* In2ScAlO6 [Cm]: PET-OMat-S+D3(BJ) (machine-learned potential) unit-cell volume 239.3 Å³, number of atoms in the cell 20, volume per atom 11.96 Å³
* trigonal HfMnCrO6 [No. 149]: MACE-MPA-0 (machine-learned potential) cell volume (9 atoms) 96.93 Å³, volume per atom 10.77 Å³